r²SCAN+rVV10 gives RuC3O3I2 (No. 12) a cell volume V (36 atoms) of 772.6 Å³ and a volume per atom of 21.46 Å³.
DFT-HSE06 predicts that Ag2SiP2 (No. 122) has a cell volume V of 368.0 Å³ and a number of atoms in the cell of 20.
rSCAN predicts that BaAuAs (P-6m2) has a cell volume V of 83.56 Å³ and a number of formula units Z of 1.
DFT-r2SCAN predicts that antiperovskite InSc3N has a cell volume V (Z = 1) of 88.92 Å³.
MS0 predicts that Ir2Ru (No. 139) has a cell volume V (Z = 2) of 81.73 Å³.
DFT-PBE predicts that Fe4Co3NiAl8 (Pm-3m) has a cell volume V (16 atoms) of 187.6 Å³.
r²SCAN+rVV10 gives ScAgTlCl5 (No. 15) a cell volume V of 833.9 Å³, a number of formula units Z of 4 and a volume per atom of 26.06 Å³.
MACE-MPA-0 (machine-learned potential) gives In2Ga2La2O (No. 139) a cell volume V of 354.1 Å³ and a number of atoms in the cell of 14.
DFT (LDA) predicts that yttrium orthoniobate (YNbO4) (No. 13) has a cell volume V of 140.9 Å³ and a number of formula units Z of 2.
DFT-r2SCAN gives In2Ag9Ba (No. 166) a cell volume V (hexagonal axes) of 759.2 Å³, a number of formula units Z of 3 and a volume per atom of 21.09 Å³.
PET-OMAD-S (machine-learned potential) gives B3 beryllium monosulfide a cell volume V of 113.4 Å³ and a number of atoms in the cell of 8.
DFT-r2SCAN gives IrCuBa2O6 (No. 87) a cell volume V (20 atoms) of 266.4 Å³.
DFT-PBE predicts that NiPdMnGe (No. 216) has a cell volume V (16 atoms) of 220.1 Å³.
r²SCAN+rVV10 predicts that Ge13Te10S3 (No. 146) has a cell volume V (hexagonal axes, 78 atoms) of 2026 Å³.
r²SCAN+D3(BJ)-ATM gives AlIr2Ta2Sb (No. 122) a cell volume V of 452.4 Å³ and a number of formula units Z of 4.
r²SCAN+rVV10 gives Pt5MgCsP2 (No. 123) a cell volume V (9 atoms) of 172.1 Å³ and a volume per atom of 19.12 Å³.
DFT-PBE predicts that GaInTe5 (No. 82) has a cell volume V (14 atoms) of 490.5 Å³.
vdW-DF-cx predicts that tetragonal TlS (I4/mcm) has a cell volume V of 406.1 Å³ and a number of formula units Z of 8.
DFT-r2SCAN gives RhNiFeTa (No. 47) a cell volume V of 52.76 Å³ and a number of formula units Z of 1.
DFT-HSE06 predicts that ordered Hf0.5Zr0.5Zn6In (No. 139) has a cell volume V of 551.5 Å³ and a number of atoms in the cell of 32.
DFT (LDA) predicts that ordered Mg0.5Cd0.5Te (No. 122) has a cell volume V of 518.7 Å³ and a number of atoms in the cell of 16.
DFT-r2SCAN predicts that Al2TcCr (No. 225) has a cell volume V of 225.3 Å³ and a number of atoms in the cell of 16.
DFT-r2SCAN predicts that BiNi2Sb (No. 38) has a cell volume V of 141.5 Å³ and a number of formula units Z of 2.
DFT-r2SCAN gives MoScB2 (No. 38) a cell volume V of 91.28 Å³, a number of formula units Z of 2 and a volume per atom of 11.41 Å³.